First-principles data

r2SCAN meta-GGA gives Sr3NiZn3 (C2/m) an electrons per atom (filled shells, Ni 3d) of 9.2, a band centre from the Fermi level (filled shells, Ni 3d) of -1.46 eV, an electrons per atom (filled shells, Zn 3d) of 10 and a band centre from the Fermi level (filled shells, Zn 3d) of -7.31 eV.

r2SCAN+rVV10 gives C8H4O8Pb2 (P-1) an electrons per atom (filled shells, C 2p) of 2.2, a band centre from the valence band top (filled shells, C 2p) of -5.29 eV, an electrons per atom (filled shells, O 2p) of 4.7 and a band centre from the valence band top (filled shells, O 2p) of -3.29 eV.